{"formula": "ordered Mg0.2Cd0.8S", "sg": "I-4", "xc": "r2SCAN+rVV10", "EFG tensor eigenvalue V_zz for Mg [×10²¹ V/m²]": 0.03, "Mg quadrupolar asymmetry parameter η_Q": 0.00, "magnitude of the Mg quadrupole coupling constant [MHz]": 0.147, "Mg NQR frequency ν_NQR (highest line) [MHz]": 0.044, "EFG tensor eigenvalue V_zz for Cd [×10²¹ V/m²]": 0.70, "Cd quadrupolar asymmetry parameter η_Q": 0.83}